Computed values

Ga1 Pt1 Sn2 Sr1 [Fmm2, orthorhombic] by DFT (PBEsol) -> volume of the conventional unit cell 474.3 Å³, number of atoms in the cell 20